Computed values

Compound	Space group	Functional	Result
CuPt4PdFe2	P4mm, No. 99	r2SCAN with spin–orbit coupling	orbital moment μL of Cu for spins parallel to the c axis -0.003 μ_B
V6CoRu5	Immm	r2SCAN with spin–orbit coupling	Co orbital magnetic moment (spin quantization axis along a) 0.044 μ_B; μ_orb of Co (spins ∥ b) 0.044 μ_B
FeNbTa	I4mm, No. 107	r2SCAN with spin–orbit coupling	orbital moment μL of Ta for spins parallel to the c axis -0.034 μ_B; orbital moment μL of Fe for spins parallel to the c axis 0.057 μ_B; Ta orbital magnetic moment (spin quantization axis along a) -0.022 μ_B; Fe orbital magnetic moment (spin quantization axis along a) 0.061 μ_B
CrRh2Ge	Fm-3m, No. 225	r2SCAN with spin–orbit coupling	Rh orbital magnetic moment (spin quantization axis along a) -0.005 μ_B; Cr orbital magnetic moment (spin quantization axis along a) 0.011 μ_B
CoMn2CrN	P4/mmm, No. 123	r2SCAN with spin–orbit coupling	Cr orbital magnetic moment (spin quantization axis along a) -0.015 μ_B; Co orbital magnetic moment (spin quantization axis along a) 0.079 μ_B
CuNiFe	P4/nmm, No. 129	r2SCAN with spin–orbit coupling	orbital moment μL of Ni for spins parallel to the c axis 0.033 μ_B; Ni orbital magnetic moment (spin quantization axis along a) 0.040 μ_B
Rh3Ni3Hf2	Pmmm, No. 47	r2SCAN with spin–orbit coupling	μ_orb of Hf (spins ∥ b) -0.005 μ_B
L12 Pt3Mn	Pm-3m, No. 221	r2SCAN with spin–orbit coupling	Mn orbital magnetic moment (spin quantization axis along a) 0.009 μ_B; Pt orbital magnetic moment (spin quantization axis along a) 0.009 μ_B
Bi2CrZr3Hf3	P-62m, No. 189	r2SCAN with spin–orbit coupling	orbital moment μL of Hf for spins parallel to the c axis -0.004 μ_B; orbital moment μL of Zr for spins parallel to the c axis -0.003 μ_B; Hf orbital magnetic moment (spin quantization axis along a) -0.003 μ_B; Cr orbital magnetic moment (spin quantization axis along a) -0.044 μ_B
Pd5NiAs	P4/mmm, No. 123	r2SCAN with spin–orbit coupling	μ_orb of Ni (spins ∥ b) 0.083 μ_B; orbital moment μL of Ni for spins parallel to the c axis 0.083 μ_B
AuFe2Hf3	P4/mmm, No. 123	r2SCAN with spin–orbit coupling	orbital moment μL of Fe for spins parallel to the c axis 0.040 μ_B
Ir3Ni2Co4	C2/m, No. 12	r2SCAN with spin–orbit coupling	Ni orbital moment for magnetization along [302] 0.043 μ_B